First-principles data

| formula | space group | functional | average nearest-neighbor distance around Mg (CN = 12) [Å] | average nearest-neighbor distance around In (CN = 12) [Å] |
|---|---|---|---|---|
| InLa2LiMg3Pt | Cm | r2SCAN meta-GGA | 3.259 | 3.237 |